Cs2RuOsC6N6 in Fm-3m by DD-r2SCANH with spin-orbit coupling -> excess of the smallest direct bandgap over the fundamental bandgap at the DD-r2SCANH level 0.03 eV
ordered ZnTe0.75Se0.25 in P-43m by DD-r2SCANH with spin-orbit coupling -> excess of the smallest direct bandgap over the fundamental bandgap at the DD-r2SCANH level 0.00 eV